Calculated properties

Compound & Symmetry & Method & Result \\
\hline
Mn3Co4Ru2Bi3 & Imm2, #44 & HSE06 & cell volume V 381.7 Å³; number of formula units Z 2 \\
BaMgP2O7 & P21/c & r2SCAN & cell volume V (44 atoms) 598.0 Å³; volume per atom 13.59 Å³ \\